First-principles data

formula  symmetry  functional  result
Ba3Y4O9  No. 146  r2SCAN  unit cell volume (hexagonal axes) 817.4 Å³; number of formula units Z 3; volume per atom 17.03 Å³
La3Y3Bi3TeSe2  Cm  r2SCAN+D3(BJ)-ATM  unit-cell volume 734.4 Å³; number of formula units Z 2
LaMg2ScO5  Cmcm  r2SCAN  unit cell volume 422.6 Å³; number of atoms in the cell 36
Mg4RuIrSn2  No. 187  r2SCAN  volume of the unit cell 153.9 Å³; number of atoms in the cell 8
Ti2Ni2Au  No. 127  SevenNet-l3i5 (machine-learned potential)  unit cell volume (Z = 2) 143.8 Å³
Si2GeSn  R3m  GFN1-xTB (tight binding)  volume of the unit cell (hexagonal axes) 295.0 Å³; number of atoms in the cell 12
Na2FeC5N6H4O3  Pnnm  PBEsol  unit cell volume 1136 Å³; number of atoms in the cell 84
InGaSTe  No. 69  r2SCAN  conventional cell volume (32 atoms) 890.1 Å³
BaTiV2O8  No. 164  HSE06  unit cell volume (Z = 1) 186.7 Å³
Bi4NiCoO8  No. 81  r2SCAN+U  unit cell volume (28 atoms) 442.1 Å³
cesium trivanadate  No. 11  r2SCAN+rVV10  volume of the conventional unit cell 340.8 Å³; number of formula units Z 2; volume per atom 14.20 Å³
Ni2Cu  No. 164  PBEsol  unit cell volume 31.96 Å³; number of atoms in the cell 3
InSbTe  No. 62  r2SCAN+rVV10  volume of the unit cell 401.0 Å³; number of atoms in the cell 12; volume per atom 33.42 Å³
KAsS3  No. 4  r2SCAN+rVV10  unit cell volume (Z = 2) 259.9 Å³
Ca2AuGaSe4  No. 121  PET-MAD-S 1.6 (machine-learned potential)  unit-cell volume 472.4 Å³; number of formula units Z 2; volume per atom 29.53 Å³
Cr2RhVS6  R-3  r2SCAN+rVV10  cell volume V (hexagonal axes) 511.2 Å³; number of formula units Z 3
LiFe5O8  F-43m  r2SCAN+U  cell volume V 592.5 Å³; number of atoms in the cell 56
MgCdSeS  No. 1  WC  volume of the unit cell 200.4 Å³; number of formula units Z 2
ZrTiPbS2  Cmcm  HSE06  conventional cell volume 410.7 Å³; number of atoms in the cell 20
ThGaAl  No. 187  r2SCAN  cell volume 68.10 Å³; number of formula units Z 1; volume per atom 22.70 Å³
GaNpSn2Br8  P2/m  r2SCAN+U  cell volume (Z = 1) 433.1 Å³
Ca4CdO5  No. 12  r2SCAN  unit cell volume 815.4 Å³; number of formula units Z 6
Sr2VN3  No. 15  r2SCAN  unit cell volume (Z = 8) 770.4 Å³; volume per atom 16.05 Å³
CaMg5Ge2O2  No. 44  r2SCAN  unit cell volume 317.6 Å³; number of atoms in the cell 20